With DFT (r2SCAN), we obtain for CsCl-type InYb a reflectance (450 nm) of 66 %, a reflectance (550 nm) of 57 %, a reflectance (633 nm) of 50 % and a reflectance (650 nm) of 49 %.
With DFT (r2SCAN), we obtain for the Mg-Au-Zn compound Mg2Au6Zn in P42/mnm, #136 a reflectance (450 nm) of 68 %, a reflectance (550 nm) of 79 %, a reflectance (633 nm) of 82 % and a reflectance (650 nm) of 83 %.
Calculations on the Pd-Cu-Zn compound Pd4Cu3Zn in I4/mmm, #139 with DFT (r2SCAN) yield a reflectance (450 nm) of 56 %, a reflectance (550 nm) of 61 %, a reflectance (633 nm) of 63 % and a reflectance (650 nm) of 63 %.
Calculations on PtCuAl4 in P4/mmm with DFT (r2SCAN) yield a reflectance (450 nm) of 29 %, a reflectance (550 nm) of 68 %, a reflectance (633 nm) of 83 % and a reflectance (650 nm) of 84 %.
With DFT (r2SCAN), we obtain for YMgZr2N (yttrium magnesium zirconium nitride) in P4/mmm, #123 a reflectance (450 nm) of 44 %, a reflectance (550 nm) of 46 %, a reflectance (633 nm) of 47 % and a reflectance (650 nm) of 47 %.
With DFT (r2SCAN), we obtain for the Th-Pd-Cu compound ThPd5Cu2 in I4/mmm, #139 a reflectance (450 nm) of 54 %, a reflectance (550 nm) of 55 %, a reflectance (633 nm) of 58 % and a reflectance (650 nm) of 58 %.
Calculations on BaNi9As5 (barium nickel arsenide) in P63/mmc, #194 with DFT (r2SCAN) yield a reflectance (450 nm) of 43 %, a reflectance (550 nm) of 50 %, a reflectance (633 nm) of 55 % and a reflectance (650 nm) of 56 %.
Calculations on Sc2Ni5GaB2 in P4/mbm with DFT (r2SCAN) yield a reflectance (450 nm) of 41 %, a reflectance (550 nm) of 45 %, a reflectance (633 nm) of 49 % and a reflectance (650 nm) of 49 %.
Calculations on Ag5F2Se in Cm, #8 with DFT (r2SCAN) yield a reflectance (450 nm) of 29 %, a reflectance (550 nm) of 30 %, a reflectance (633 nm) of 39 % and a reflectance (650 nm) of 39 %.
With DFT (r2SCAN), we obtain for VGa12Al6 in R-3 a reflectance (450 nm) of 74 %, a reflectance (550 nm) of 72 %, a reflectance (633 nm) of 73 % and a reflectance (650 nm) of 73 %.
Calculations on Mg6In5Sn in Cmmm with DFT (r2SCAN) yield a reflectance (450 nm) of 81 %, a reflectance (550 nm) of 83 %, a reflectance (633 nm) of 79 % and a reflectance (650 nm) of 78 %.
Calculations on the La-Pd-Au compound La3PdAu3 in Imm2, #44 with DFT (r2SCAN) yield a reflectance (450 nm) of 42 %, a reflectance (550 nm) of 42 %, a reflectance (633 nm) of 53 % and a reflectance (650 nm) of 54 %.